With r2SCAN, we obtain for recoil-free γ-ray resonance absorption by gadolinium-155 in IrGdSi (space group Pnma) a gadolinium isomer shift δIS (rel. to source in SmPd3 matrix) of 0.35 mm/s, a nuclear quadrupole coupling constant of gadolinium of 3.01 mm/s, a gadolinium electric field gradient (Vzz) of 6.85 ×10²¹ V/m² and a η of the EFG at Gd of 0.90.
With r2SCAN, we obtain for recoil-free γ-ray resonance absorption by gadolinium-155 in GdKCs2F6 (space group I4/m) a gadolinium isomer shift δIS (rel. to source in SmPd3 matrix) of 0.54 mm/s, a nuclear quadrupole coupling constant of gadolinium of 0.27 mm/s, a gadolinium electric field gradient (Vzz) of 0.61 ×10²¹ V/m² and a η of the EFG at Gd of 0.00.